First-principles data

tetragonal Sc2Ni11AuIn2 (I4/mmm, #139)
functional: DFT (PBEsol)
density: 9.442 g/cm³
mean distance to the nearest neighbour: 2.588 Å
lattice constant a: 5.326 Å
lattice constant c: 14.41 Å
mean distance from the Ni site to its 12 nearest neighbours: 2.622 Å

Cs2SO4 (Pnma), interstitial O, in the growth that favours it most
functional: r2SCAN with HSE06 band edges
formation energy with Fermi level in mid gap: 2.79 eV

Cd5Hg3S8 (P3m1), -1% biaxial strain in the (0001) plane
functional: Stillinger-Weber (force field)
lowest optical phonon at the zone centre (negative if imaginary): 26.66 cm⁻¹

SiO2(101) [P4_12_12] covered by cubic Cu(111), coincidence cell 2
functional: r2SCAN+rVV10
shortest distance across: 2.01 Å
interface dipole: -2.09 eV

monoclinic KBOF2 (P2_1/c, #14), O vacancy (V_O), site multiplicity 4, Wyckoff letter e, coordinates 0.14 0.24 0.63
functional: r2SCAN with HSE06 band edges
remark: further charges may be stable
zero phonon line (electron capture at charge +2): 4.71 eV
relaxation energy (electron capture at charge +2): 3.03 eV
mean phonon energy (electron capture at charge +2): 49 meV
lower bound on the Huang Rhys factor (electron capture at charge +2): 62.2
classical barrier to nonradiative capture (electron capture at charge +2): 0.23 eV
emission peak if radiative (electron capture at charge +2): 1.68 eV

tetragonal LaIrPdAs2 (P4/nmm, #129)
functional: r2SCAN+SOC
density of states within about 0.4 eV of the Fermi level: 0.423 states/eV per atom

tetragonal Co8Sn (I4/mmm, #139)
functional: DFT (PBEsol)
net magnetic moment: 1.3 μB/atom

C6H14O (C2/m)
functional: r2SCAN+rVV10
field gradient Vzz (O): -18.4 ×10²¹ V/m²
field gradient's asymmetry (O): 0.97
quadrupole coupling size (O): 11.4 MHz
highest NQR line (O): 3.03 MHz

trigonal ZnNbF6 (P312, #149), under 20 GPa pressure
functional: DFT (PBEsol)
lowest optical phonon at the zone centre (negative if imaginary): 102.3 cm⁻¹

tetragonal ordered Mg0.25Zn0.75Se (I-42m, #121)
functional: r2SCAN meta-GGA
bulk modulus: 61 GPa

orthorhombic Cu5Al (Cmmm, #65)
functional: r2SCAN meta-GGA
bulk modulus: 155 GPa

monoclinic Hf3TiS4Se4 (Cm, #8)
functional: PET-OMAD-S+D3(BJ) (machine-learned potential)
remark: without LO-TO splitting
highest zone-center phonon frequency: 340 cm-1

monoclinic Mg8PtGa2 (C2/m, #12)
functional: r2SCAN meta-GGA
states at Fermi level with spin-orbit coupling: 0.27 per eV per atom

monoclinic Sr2AgPtO6 (P2_1/c, #14)
functional: r2SCAN meta-GGA
net magnetic moment: 0.3 μB/atom

Cu4Co3AlO8 (R-3m)
functional: r2SCAN+U with the gap of HSE06, with independent particles
film's extinction coefficient k at 248 nm: 1.62
film's refractive index n at 248 nm: 2.78

rhombohedral BaCoZnAl (R3m, #160)
functional: DFT (PBEsol)
volume: 22 Å³/atom

monoclinic BaN (C2/m, #12)
functional: r2SCAN+rVV10
field gradient Vzz (Ba): -12.2 ×10²¹ V/m²
field gradient's asymmetry (Ba): 0.53
quadrupole coupling size (Ba): 69.4 MHz
highest NQR line (Ba): 36.3 MHz
field gradient Vzz (N): 1.85 ×10²¹ V/m²
field gradient's asymmetry (N): 0.65

trigonal Cs2ThBr6 (P-3m1, #164)
functional: PET-OMat-S (machine-learned potential)
formation energy: -2.0 eV/atom

monoclinic Tl2Nb3Br9 (C2/m, #12)
functional: r2SCAN+rVV10
mean on site force constant (Tl): 25 N/m
mean on site force constant (Nb): 254 N/m
mean on site force constant (Br): 84 N/m

monoclinic ScInC3N6 (Cm, #8)
functional: HSE06+BSE
binding energy of the lowest direct exciton: 0.593 eV
energy of the lowest bright exciton: 2.556 eV

marcasite-type MnSb2 (Pnnm)
functional: r2SCAN meta-GGA
calculated band gap: 0.0 eV

orthorhombic SrH2(100) grown on cubic C(110)
functional: r2SCAN+rVV10 with HSE06 band edges
valence offset (film less substrate): 0.12 eV
conduction offset (film less substrate): -0.98 eV

triclinic C30H22Cl4CuN8O4 (P-1, #2)
functional: r2SCAN+rVV10 shifted to the HSE06 gap
calculated onset above band gap: 0.47 eV
onset of direct absorption at 10 per μm: 3.31 eV
direct absorption at 589 nm: 0.00 per μm
efficiency of an ideal solar cell 0.5 μm thick by direct absorption: 4.5 %

monoclinic Rb4H2IBr (P2/m, #10)
functional: r2SCAN+rVV10
nearest neighbours (Rb–H): 3.06 Å
nearest neighbours (Rb–Br): 3.43 Å
nearest neighbours (Rb–I): 3.52 Å